DFT results

At the r2SCAN level, Be12GeB6 in #1 shows a reflectance contrast between polarisations at 633 nm of 5 points and a redness minus yellowness (a* − b*) of 43. At the r2SCAN level, Ag6Mg3Ge4O12 in #12 shows a reflectance contrast between polarisations at 633 nm of 54 points, an avg. imaginary dielectric constant from band-to-band transitions (800–2500 nm) of 0.0, an average C_abs/V of a small sphere in water (λ = 700–1350 nm) of 36.5 μm² per μm³ and an average C_abs/V of a small sphere in water (λ = 400–700 nm) of 4.8 μm² per μm³.